DFT results

(001) Zn2P2S6 surface in C2/m, no. 12, against: water by HSE06, with the vacuum from r2SCAN+rVV10 => surface IP_HSE06 6.64 eV, depth of the HSE06 conduction band minimum below the vacuum level 3.33 eV
Rb2Mg(CO3)2 in R-3m by r2SCAN meta-GGA => D_calc 3.63 g/cm^3, cohesive energy E_c 5.25 eV per atom
ordered In0.5Al0.5Sb in P-4m2, no. 115, -2.25% biaxial strain in the (001) plane by DFT (PBEsol) => lattice strain perpendicular to the (001) planes 2.367 %
BeP2O6 in P6/mcc, no. 192 by HSE06 hybrid DFT => calculated direct gap E_g^dir 7.69 eV
Pb2BiTaO6 in R-3, no. 148 by vdW-DF-cx => electron effective mass 0.73 m_0
Cs2Se in Pnma, no. 62 by r2SCAN+rVV10 => D_calc 4.47 g/cm^3, E_compound − E_competing phases -177 meV/atom, cohesive energy E_c 2.74 eV per atom [measured: Cs2Se (phase not stated): density 4.39 g/cm³ (pycnometric), cohesive energy 2.85 eV per atom (heats of formation)]
(001) YRu2Si2 surface in I4/mmm, no. 139, another cut by DFT (PBE) => surface formation energy 1.6 J/m^2
alpha-alane (AlH3) by DFT (PBEsol) (remark: without LO-TO splitting) => highest phonon wavenumber at q = 0 (without LO–TO splitting) 1937 1/cm